DFT results

amorphous Fe–W–B (55 at.% Fe, 13 at.% W and 32 at.% B) by r2SCAN meta-GGA (remark: a learned potential made the glass) => mass density 9.38 g/cc
ScFe4P12 (Im-3) by r2SCAN meta-GGA => CIE 1976 lightness 72, colour parameter a* -1, b* -1, CIELAB chroma C* 1
monoclinic Sr2CN2BrCl (Cm, monoclinic) by r2SCAN meta-GGA => electric field gradient V_zz at Cl 0.92 ×10²¹ V/m², η of the EFG at Cl 0.17, absolute value of eQV_zz/h at the chlorine nucleus 1.82 MHz, highest-frequency Cl NQR line 0.914 MHz
hexagonal Sn3Ir2RhLa3 (P-62m, hexagonal) by r2SCAN meta-GGA => Re(ε) at 633 nm 5.6, imaginary relative permittivity (2nk) at 633 nm 19
CrB-type PtHf, (010) slab by r2SCAN meta-GGA => workfunction 4.09 eV
Ni2In3(10-10) [P-3m1]/cadmium cyanamide (01-12) [R-3m] stack by r²SCAN+rVV10 (remark: this method failed a lab check: work of separation) => interfacial work of separation 1.01 J/m^2
rhombohedral Cr3Mg2LuS8 (R-3m, rhombohedral) by HSE06 hybrid DFT => calculated energy band gap 2.56 eV
cubic SnCuRuSc (F-43m, cubic) by DFT-LDA => near-Fermi-level density of states (DOS, window half-width ≈ 0.2 eV) 0.700 states/eV per atom, mean magnitude of the group velocity on the Fermi surface 4.180 10⁵ m/s
trigonal CV2 (P-3m1, trigonal), under uniaxial strain of +1.2% in the [11-20] direction by DFT (PBEsol) (remark: doubtful: the cells may differ in a second way, such as a distortion that only some of them made, so their differences needn't come from the stated change; without LO-TO splitting) => maximum zone-center phonon frequency (no LO-TO splitting) 745 cm-1
orthorhombic Mn3B4 (Immm, orthorhombic) by r2SCAN meta-GGA => magnetisation μ_0M 1.44 T, DOS spin polarization at E_F 14 %
cubic PdBi2 (Fm-3m, cubic), (110) slab, thickness t = 14.3 Å by r2SCAN meta-GGA (remark: doubtful) => near-Fermi-level density of states (DOS, window half-width ≈ 0.2 eV) 0.521 states/eV per atom
amorphous zirconium-oxygen (33.3 at.% Zr and 66.7 at.% O), Os on the Zr site (Os(Zr)) by HSE06 hybrid DFT (remark: this method failed its lab check; a learned potential made the glass) => standard deviation of the thermodynamic transition level ε(+2/+1) with respect to the VBM, over sites 0.26 eV, standard deviation of the thermodynamic transition level ε(+1/0) with respect to the VBM, over sites 0.37 eV, standard deviation of the thermodynamic transition level ε(0/-1) with respect to the VBM, over sites 0.29 eV, standard deviation of the thermodynamic transition level ε(-1/-2) with respect to the VBM, over sites 0.25 eV
orthorhombic CoMoB3 (Cmcm, orthorhombic) by r2SCAN meta-GGA => average interband contribution to Im(ε) in the 800–2500 nm range 46
tetragonal Ga4Pt3Y (P4/mmm, tetragonal) by r2SCAN meta-GGA => number of electrons in occupied 4p states per Ga atom 2.1, occupied Ga 4p band center relative to the Fermi level -4.07 eV
MgCdTe2 (I-42d), Cd vacancy, in the growth that favours it most by r²SCAN+rVV10 with HSE06 band edges => defect formation energy E^f for a mid-gap Fermi level 1.42 eV
monoclinic Cu2Pa3Si4 (C2/m, monoclinic) by r2SCAN meta-GGA => magnetisation μ_0M 0.11 T, DOS spin polarization at E_F 16 %
orthorhombic FeCa3Cl8 (C222, orthorhombic) by r²SCAN+U+rVV10 => hull distance 46 meV per atom, ρ 2.30 g/cc
Hf3ZrS7Se (P3m1) by HSE06+D3(BJ) => calculated lowest direct band-gap energy E_dir 1.901 eV, median energy of optical transitions 5.554 eV
orthorhombic Al4IrCu (Pmmn, orthorhombic), 2/2 SL by r2SCAN meta-GGA => formation energy from the elements -0.50 eV/atom
monoclinic Co2PS3 (P2_1, monoclinic) by r2SCAN meta-GGA => ratio of bulk modulus to shear modulus 1.41, speed of longitudinal sound waves 7.24 km/s, v_t 4.37 km/s, v_m 4.84 km/s, θ_Debye 603 K, minimum lattice thermal conductivity κ_min 1.6 W/m·K
trigonal InCdTlCl6 (P312, trigonal), in the unit cell of TlHgInCl6 by HSE06 hybrid DFT => calculated lowest direct band-gap energy E_dir 4.574 eV
tetragonal Ni3YP3 (I4/mmm, tetragonal), (001) slab, spin-restricted by DFT (PBEsol) => workfunction 5.14 eV
Sr2MgMoO6 (C2/m) by r2SCAN meta-GGA => Mo–O nearest-neighbor distance 1.91 Å, Mg–O nearest-neighbor distance 2.06 Å, Sr–O nearest-neighbor distance 2.55 Å
monoclinic Li4Ge2S5O (Cm, monoclinic) by r2SCAN meta-GGA => formation energy from the elements -1.12 eV/atom
monoclinic silver dithionate (AgSO3) (P2_1/c, monoclinic) by r2SCAN meta-GGA => strongest IR peak position 1212 cm-1, I_IR of the strongest band 538 km/mol, sum of IR intensities 2190 km/mol, highest longitudinal-optic (LO) polar mode frequency 1270 cm-1
tetragonal Al2Zn2Sr (P4/mmm, tetragonal) by HSE06 hybrid DFT => calculated energy band gap 0.00 eV
CaScNi2As2 (P63/mmc) by r2SCAN meta-GGA => electric field gradient V_zz at Ca -0.55 ×10²¹ V/m², η of the EFG at Ca 0.00, absolute value of eQV_zz/h at the calcium nucleus 0.541 MHz, highest-frequency Ca NQR line 0.116 MHz, electric field gradient V_zz at Sc 1.89 ×10²¹ V/m², η of the EFG at Sc 0.00
Sc4CoNi2Ir (R-3m) by r2SCAN meta-GGA => magnetisation μ_0M 0.17 T, DOS spin polarization at E_F 25 %
AcPdGa (P-6m2) by r2SCAN meta-GGA => N(E_F) 0.67 per eV per atom
monoclinic CrK2RbCl6 (P2_1/c, monoclinic) by r²SCAN+U+rVV10 => electric field gradient V_zz at Rb 2.02 ×10²¹ V/m², η of the EFG at Rb 0.76, absolute value of eQV_zz/h at the rubidium nucleus 6.51 MHz, highest-frequency Rb NQR line 3.55 MHz, electric field gradient V_zz at K 1.26 ×10²¹ V/m², η of the EFG at K 0.86
monoclinic Nb2CrTe6 (C2/m, monoclinic) by r²SCAN+rVV10 => layer thickness between outermost atomic planes 3.79 Å, stacking period per layer in the parent crystal 6.48 Å, shortest interlayer contact 3.70 Å
monoclinic ThB2O5 (C2/c, monoclinic), holes by r²SCAN + SOC => thermopower S with 1e+18 carriers/cm³ at 900 K 797 uV/K, thermopower S with 1e+19 carriers/cm³ at 900 K 599 uV/K, thermopower S with 1e+20 carriers/cm³ at 900 K 400 uV/K, thermopower S with 1e+21 carriers/cm³ at 900 K 200 uV/K